First-principles data

When Y2CoMnO6 in P21/c is calculated with DFT (r2SCAN), the volume of the unit cell (20 atoms) is 217.8 Å³.